Simulation summary

Within DFT-r2SCAN, La4Ru2Ag in P1, #1 is found to have a unit cell volume of 393.4 Å³ and a number of formula units Z of 2.

monoclinic LaS2 was studied in rev-vdW-DF2, where its unit cell volume (Z = 4) equals 273.4 Å³.